Simulation summary

Task: estimate the r2SCAN with spin–orbit coupling result for Pd8Pt2Cu (space group C2/m).
Answer: μ₀M_spin 0.18 T